Formula, Space group, Method, Result
InVCl4, C2/c, r2SCAN+U+rVV10, E_f -1.30 eV atom⁻¹
iridarsenite (iridium diarsenide), -, r2SCAN meta-GGA, average frequency weighted by the Ir partial VDOS 158 cm^-1; average frequency weighted by the As partial VDOS 222 cm^-1